DFT results

At the rVV10 level, a sheet of IrSnS4 in P2/m, #10 (1 layer) shows a cleavage energy of 0.61 J/m2.